First-principles data

At the a learned potential, at 300 K with vibrations, on a structure that the potential relaxed and DFT didn't level, LuRhPdGe2 (I-4m2) shows a volume at 300 K with vibrations by a learned potential of 17.22 Å³ per atom.